First-principles data

At the DFT-r2SCAN level, wurtz-stannite Li2CdGeS4 (remark: signs depend on the cell's orientation) shows an ionic part of the EO coefficient r33 of 0.04 pm/V, an ionic part of the EO coefficient r23 of 0.29 pm/V, an ionic part of the EO coefficient r51 of 0.25 pm/V, an ionic part of the EO coefficient r42 of -0.13 pm/V and an ionic part of the EO coefficient r13 of 0.07 pm/V. According to DFT-r2SCAN, LaRh2Al2 (P4/nmm) has a number of 5d electrons per lanthanum atom in filled states of 2.0, a mean energy of the filled lanthanum 5d states measured from the Fermi level of -2.71 eV, a number of 4f electrons per lanthanum atom in filled states of 0.2, a mean energy of the filled lanthanum 4f states measured from the Fermi level of -1.98 eV, a number of 4d electrons per rhodium atom in filled states of 8.5 and a mean energy of the filled rhodium 4d states measured from the Fermi level of -2.65 eV. At the DFT-r2SCAN level, the (100) surface of CdSiAs2 (P-4m2) (ending in CdAs over SiAs) shows a work function Φ of 4.79 eV. At the DFT-PBEsol level, As1 B2 P1 (R3m) (+1.2% biaxial strain in the (10-10) plane) shows a hole effective mass mh* harmonically averaged over directions of 0.256 m_0, a total energy per atom referenced to zero strain of 4.242 meV atom⁻¹ and an average in-plane stress (σxx + σyy)/2 (tensile > 0) of 4.507 GPa. At the MACE-MPA-0+D3(BJ) (machine-learned potential) level, a 2D sheet of Mo1 Se2 Te2 W1 (Cm) (1 layer) shows an energy of cleavage of 0.51 J/m^2. According to DFT-r2SCAN, a Nd2 Sc1 Si2(310) slab (P4/mbm) has a work function Φ of 3.36 eV. At the DFT-r2SCAN level, Al2 Pd13 (P-1) shows an average Bader charge of Pd of -0.29 e and an average Bader charge of Al of 1.88 e. According to DFT-HSE06, Ag1 Hf2 Ti1 (P4/mmm) has a Debye temperature ΘD from the average sound velocity of 285.8 K. At the DFT-r2SCAN level, a silver tetrafluoroaurate(112) slab (I4/mcm) (F termination above 2 F, from the bulk band edges) shows a valence band maximum below the vacuum level of 7.51 eV. According to DFT-HSE06, CsYI4 (C2/c) has a computed band gap Eg of 3.97 eV. According to DFT-r2SCAN, Y2CoAu (Amm2) has a volume per atom of 22.4 Å³/atom. According to DFT-r2SCAN, Zr5CuZn4 (P4/mmm) has a shear modulus G of 40.3 GPa, a tensile modulus of 108 GPa, a negative ratio of transverse to axial strain of 0.34, a crystallographic density Dx of 7.16 g/cm³, a bulk modulus −V(∂P/∂V) of 116 GPa and a universal anisotropy index A^U of 1.3.